Er2AgO4 (Cmce) by r²SCAN (remark: 4f moments left out) → magnetic moment 0.00 μB per formula unit
rhombohedral KPaAs2 (R-3m, rhombohedral) by r²SCAN → total magnetic moment per formula unit 0.00 μB
CuAu2F8 (P21/c) by r²SCAN → total magnetic moment per formula unit 1.00 μB
monoclinic GeNb2O6 (C2/c, monoclinic) by r²SCAN → net magnetic moment 0.00 μB per formula unit
Cu2CdGeTe3Se (Cm) by r²SCAN → magnetic moment 0.00 μB/formula unit
monoclinic BaSr3Mg (C2/m, monoclinic) by r²SCAN → total magnetic moment 0.13 μB per formula unit
tetragonal NdRh2Ge2 (I4/mmm, tetragonal) by HSE (remark: other calculations of this phase find no net moment) → total magnetic moment 3.79 μB/formula unit
cubic CoFe (Pm-3m, cubic) by RPBE → magnetic moment 4.55 μB/formula unit
FeGa3 (P42/mnm) by r²SCAN → total spin moment 0.00 μB/formula unit
orthorhombic Pd3Au (Imm2, orthorhombic) by r²SCAN → net magnetic moment 0.87 μB per formula unit
monoclinic Mg2AlTaN4 (P2/m, monoclinic) by HSE → net magnetic moment 0.00 μB/formula unit
monoclinic manganese monoselenide (Cc, monoclinic) by r²SCAN → net moment 1.67 μB/formula unit
trigonal K2VS2F (P-3m1, trigonal) by r²SCAN → total spin moment per formula unit 2.00 μB
rhombohedral MgIn2N2 (R-3m, rhombohedral) by r²SCAN → net moment 0.00 μB per formula unit
triclinic NaLiNi2O4 (P-1, triclinic) by WC (remark: doubtful; another spin order may be lower) → total magnetic moment 1.98 μB per formula unit
Mg2CuF8 (C2/m) by HSE (remark: another spin order may be lower) → total magnetic moment per formula unit 1.00 μB
W2Fe3P (P63/mmc) by GAM (remark: other calculations of this phase find no net moment) → total magnetic moment 6.68 μB per formula unit
monoclinic Cu3O2F2 (P2_1/c, monoclinic) by MS-B86bl (remark: other calculations of this phase find no net moment) → net moment per formula unit 3.00 μB
orthorhombic ScNi2CuBe2 (Cmmm, orthorhombic) by r²SCAN → net magnetic moment 0.00 μB/formula unit
trigonal HfZrVSe6 (P312, trigonal) by r2SCAN+rVV10 (remark: another spin order may be lower) → magnetic moment per formula unit 1.19 μB
rhombohedral VSTe (R-3m, rhombohedral) by rev-vdW-DF2 (remark: other calculations of this phase find no net moment) → net magnetic moment 0.91 μB per formula unit
hexagonal TaMnSi (P-62m, hexagonal) by r²SCAN → net magnetic moment 0.00 μB per formula unit
cubic NaCaP (F-43m, cubic) by GGA-PBE → total spin moment 0.00 μB/formula unit
monoclinic VWO5 (Cm, monoclinic) by HSE (remark: another spin order may be lower) → total magnetic moment per formula unit 1.00 μB